First-principles data

Antisite Zn on the Cd sublattice in cubic CdSe8Zn7 (F-43m, #216) (growth conditions most conducive to defect formation) was studied in r2SCAN with HSE06 band edges (remark: Its formation energy is below zero at every Fermi level, so either the crystal takes up this defect in bulk, or a competing phase that would limit it isn't listed), where its formation energy in the 0 charge state with the Fermi level at the valence band maximum equals -0.24 eV.
Within DFT (r2SCAN), hexagonal CuSnTi (P63/mmc, #194) is found to have a density of electronic states at ε_F of 0.36 per eV per atom.